Computed values

crystal & space group & method & result \\
\hline
SrMnB2O6 & R-3 & r2SCAN+U & E(VB) − E(VB−1) in the spin channel of the valence-band maximum 0.02 eV \\
Y3CeCs4Se8 & R-3m & r2SCAN+rVV10 & E(VB) − E(VB−1) in the spin channel of the valence-band maximum 1.51 eV; energy spacing ΔE between the α- and β-spin valence-band tops 1.48 eV \\
KCu2(SO4)2(OH)·H2O & Cm & r2SCAN & E(VB) − E(VB−1) in the spin channel of the valence-band maximum 0.32 eV \\
BaCuO4 & P-1 & r2SCAN & E(VB) − E(VB−1) in the spin channel of the valence-band maximum 0.12 eV \\
Sr5Co2N4 & P4/ncc & r2SCAN & E(VB) − E(VB−1) in the spin channel of the valence-band maximum 0.00 eV \\
Rb3Mn2I2Cl5 & I4/mmm & r2SCAN+U+rVV10 & E(VB) − E(VB−1) in the spin channel of the valence-band maximum 0.00 eV \\